## intermetallic Sc<sub>2</sub>Co<sub>3</sub>Ga (R-3m)
PBEsol+DMFT results
Sommerfeld constant: 19.500 mJ/(mol K²)

## CsVTe3 (C2221)
PBEsol+DMFT results
Sommerfeld constant: 3.810 mJ/(mol K²)

## intermetallic RhAl<sub>3</sub> (Cmcm)
PBEsol+DMFT results
Sommerfeld constant: 3.528 mJ/(mol K²)

## nickel gold tin antimonide (Ni<sub>2</sub>AuSn<sub>2</sub>Sb<sub>2</sub>) (R-3m), (0001) facet, 8.8 Å thick film
PBEsol+DMFT results
Sommerfeld constant: 12.502 mJ/(mol K²)